First-principles data

cubic AuPt3 (space group Pm-3m, cubic) | SevenNet-0 (machine-learned potential) | unit cell volume: 65.03 Å³ | number of formula units Z: 1
TaNbVRu (space group P4mm) | DFT (r2SCAN) | unit cell volume (4 atoms): 62.48 Å³
H2NbBiO6 (space group R-3) | SevenNet-l3i5 (machine-learned potential) | unit cell volume (hexagonal axes): 299.0 Å³ | number of atoms in the cell: 30
cubic barium stannate | PET-MAD-S 1.6 (machine-learned potential) | unit cell volume: 70.48 Å³ | number of formula units Z: 1
SrPdCu2 (space group R-3m) | MACE-MPA-0 (machine-learned potential) | unit cell volume (hexagonal axes, 12 atoms): 255.3 Å³ | volume per atom: 21.27 Å³
hexagonal CuScGe (space group P6_3/mmc, hexagonal) | PET-OMat-S (machine-learned potential) | unit cell volume: 99.78 Å³ | number of formula units Z: 2 | volume per atom: 16.63 Å³
monoclinic Co2CaCl6 (space group C2/m, monoclinic) | r²SCAN+U+rVV10 | unit cell volume (18 atoms): 471.1 Å³
tetragonal Hg4CdTe5 (space group I-4, tetragonal) | hybrid DFT (HSE06) | unit cell volume: 706.5 Å³ | number of atoms in the cell: 20
cinnabar (HgS) (space group P3221) | DFT-PBEsol | unit cell volume: 139.7 Å³ | number of atoms in the cell: 6
PbTiSnO6 (space group P-1) | r²SCAN+rVV10 | unit cell volume (Z = 2): 213.5 Å³
rhombohedral Co17La2C3 (space group R-3m, rhombohedral) | DFT-PBE | unit cell volume (hexagonal axes, Z = 3): 800.6 Å³
hexagonal Ru3Nb (space group P6_3/mmc, hexagonal) | DFT-PBEsol | unit cell volume: 114.4 Å³ | number of formula units Z: 2
orthorhombic VTaH (space group Fdd2, orthorhombic) | DFT-PBE | unit cell volume: 547.7 Å³ | number of atoms in the cell: 48
RbY(NH2)4 (space group C2/c) | DFT (r2SCAN) | unit cell volume: 653.0 Å³ | number of atoms in the cell: 56
monoclinic Zn6MgO7 (space group C2/m, monoclinic) | MACE-MPA-0 (machine-learned potential) | unit cell volume (28 atoms): 283.2 Å³ | volume per atom: 10.11 Å³
RbBa2VO5 (space group I4/mcm) | DFT (r2SCAN) | unit cell volume (Z = 4): 646.6 Å³